DFT results

At the r²SCAN level, B2 Ir2 Ni3 (#12) shows a reflectivity for light of wavelength 450 nm of 47 %, a reflectivity for light of wavelength 550 nm of 54 %, a reflectivity for light of wavelength 633 nm of 59 % and a reflectivity for light of wavelength 650 nm of 60 %.
According to r²SCAN, Zr4Ir2N (Fd-3m) has a reflectivity for light of wavelength 450 nm of 44 %, a reflectivity for light of wavelength 550 nm of 46 %, a reflectivity for light of wavelength 633 nm of 48 % and a reflectivity for light of wavelength 650 nm of 48 %.
According to r²SCAN, Pd5Te7 (C2/m) has a reflectivity for light of wavelength 450 nm of 63 %, a reflectivity for light of wavelength 550 nm of 67 %, a reflectivity for light of wavelength 633 nm of 70 % and a reflectivity for light of wavelength 650 nm of 70 %.
According to r²SCAN, Al4 La2 Pd3 Si1 (#115) has a reflectivity for light of wavelength 450 nm of 53 %, a reflectivity for light of wavelength 550 nm of 57 %, a reflectivity for light of wavelength 633 nm of 56 % and a reflectivity for light of wavelength 650 nm of 55 %.
At the r²SCAN level, BaCaRh4 (F-43m) shows a reflectivity for light of wavelength 450 nm of 44 %, a reflectivity for light of wavelength 550 nm of 68 %, a reflectivity for light of wavelength 633 nm of 69 % and a reflectivity for light of wavelength 650 nm of 70 %.
At the r²SCAN level, Hf4 Nb1 Zn3 (#123) shows a reflectivity for light of wavelength 450 nm of 52 %, a reflectivity for light of wavelength 550 nm of 52 %, a reflectivity for light of wavelength 633 nm of 52 % and a reflectivity for light of wavelength 650 nm of 52 %.
At the r²SCAN level, B2 La2 N2 Rh1 Ru1 (#115) shows a reflectivity for light of wavelength 450 nm of 37 %, a reflectivity for light of wavelength 550 nm of 43 %, a reflectivity for light of wavelength 633 nm of 47 % and a reflectivity for light of wavelength 650 nm of 47 %.
According to r²SCAN, As1 Cu1 Se1 (#164) has a reflectivity for light of wavelength 450 nm of 31 %, a reflectivity for light of wavelength 550 nm of 31 %, a reflectivity for light of wavelength 633 nm of 38 % and a reflectivity for light of wavelength 650 nm of 39 %.
According to r²SCAN, La2 Pd5 Si1 (#107) has a reflectivity for light of wavelength 450 nm of 41 %, a reflectivity for light of wavelength 550 nm of 45 %, a reflectivity for light of wavelength 633 nm of 54 % and a reflectivity for light of wavelength 650 nm of 55 %.
At the r²SCAN level, Al5 Sr1 Zn7 (#44) shows a reflectivity for light of wavelength 450 nm of 77 %, a reflectivity for light of wavelength 550 nm of 76 %, a reflectivity for light of wavelength 633 nm of 77 % and a reflectivity for light of wavelength 650 nm of 77 %.
At the r²SCAN level, Chevrel-phase Mo$_3$Se$_4$ shows a reflectivity for light of wavelength 450 nm of 37 %, a reflectivity for light of wavelength 550 nm of 38 %, a reflectivity for light of wavelength 633 nm of 42 % and a reflectivity for light of wavelength 650 nm of 42 %.
According to r²SCAN, Al2 Mn1 U1 (#63) has a reflectivity for light of wavelength 450 nm of 48 %, a reflectivity for light of wavelength 550 nm of 52 %, a reflectivity for light of wavelength 633 nm of 52 % and a reflectivity for light of wavelength 650 nm of 52 %.
At the r²SCAN level, Al3 Ga1 Zr3 (#12) shows a reflectivity for light of wavelength 450 nm of 46 %, a reflectivity for light of wavelength 550 nm of 47 %, a reflectivity for light of wavelength 633 nm of 49 % and a reflectivity for light of wavelength 650 nm of 49 %.
At the r²SCAN level, B2 Ir2 Mg1 (#139) shows a reflectivity for light of wavelength 450 nm of 54 %, a reflectivity for light of wavelength 550 nm of 53 %, a reflectivity for light of wavelength 633 nm of 48 % and a reflectivity for light of wavelength 650 nm of 48 %.
At the r²SCAN level, Al1 Mg1 Pd1 Sc1 (#216) shows a reflectivity for light of wavelength 450 nm of 38 %, a reflectivity for light of wavelength 550 nm of 45 %, a reflectivity for light of wavelength 633 nm of 59 % and a reflectivity for light of wavelength 650 nm of 58 %.
At the r²SCAN+rVV10 level, Ba2 S1 Si1 (#63) shows a reflectivity for light of wavelength 450 nm of 31 %, a reflectivity for light of wavelength 550 nm of 28 %, a reflectivity for light of wavelength 633 nm of 27 % and a reflectivity for light of wavelength 650 nm of 28 %.
According to r²SCAN, Zr2Au3 (P4/nmm) has a reflectivity for light of wavelength 450 nm of 51 %, a reflectivity for light of wavelength 550 nm of 54 %, a reflectivity for light of wavelength 633 nm of 52 % and a reflectivity for light of wavelength 650 nm of 51 %.
According to r²SCAN, RhPt14Sb (Cmmm) has a reflectivity for light of wavelength 450 nm of 66 %, a reflectivity for light of wavelength 550 nm of 71 %, a reflectivity for light of wavelength 633 nm of 75 % and a reflectivity for light of wavelength 650 nm of 76 %.
At the r²SCAN level, Mo2CuGa5 (P-4m2) shows a reflectivity for light of wavelength 450 nm of 49 %, a reflectivity for light of wavelength 550 nm of 50 %, a reflectivity for light of wavelength 633 nm of 49 % and a reflectivity for light of wavelength 650 nm of 49 %.
According to r²SCAN+rVV10, Nb1 Se2 Te6 W3 (#25) has a reflectivity for light of wavelength 450 nm of 40 %, a reflectivity for light of wavelength 550 nm of 43 %, a reflectivity for light of wavelength 633 nm of 42 % and a reflectivity for light of wavelength 650 nm of 42 %.
At the r²SCAN level, Al1 V1 W4 (#12) shows a reflectivity for light of wavelength 450 nm of 53 %, a reflectivity for light of wavelength 550 nm of 54 %, a reflectivity for light of wavelength 633 nm of 56 % and a reflectivity for light of wavelength 650 nm of 56 %.
According to r²SCAN, Ir1 Ni1 Ta1 (#12) has a reflectivity for light of wavelength 450 nm of 53 %, a reflectivity for light of wavelength 550 nm of 52 %, a reflectivity for light of wavelength 633 nm of 54 % and a reflectivity for light of wavelength 650 nm of 55 %.
At the r²SCAN level, Cr1 Mn1 Rh1 Si1 (#216) shows a reflectivity for light of wavelength 450 nm of 46 %, a reflectivity for light of wavelength 550 nm of 47 %, a reflectivity for light of wavelength 633 nm of 46 % and a reflectivity for light of wavelength 650 nm of 46 %.
According to r²SCAN, NiCu4Ga (C2/m) has a reflectivity for light of wavelength 450 nm of 59 %, a reflectivity for light of wavelength 550 nm of 65 %, a reflectivity for light of wavelength 633 nm of 67 % and a reflectivity for light of wavelength 650 nm of 68 %.